Calculated properties

GeS$_4$Sr$_2$ (P2$_1$/m)
functional: r2SCAN
shear modulus: 15 GPa
Young's modulus: 39 GPa